Calculated properties

Task: estimate the phonons alone in r2SCAN, at 300 K result for Mg₂InB₂ [P6₃/mmc, No. 194] (spin-orbit: if heavy).
Answer: r2SCAN electron-phonon resistivity at 300 K, SOC-corrected where applicable 11.92 μΩ-cm and conduction-electron mean free path at 300 K calculated with r2SCAN plus any correction for spin-orbit interaction 13.9 nm